At the r²SCAN and r²SCAN+rVV10 level, ZnSb<sub>2</sub>F<sub>8</sub> [C2/m] shows a frequency of the highest polar LO mode of 596 1/cm.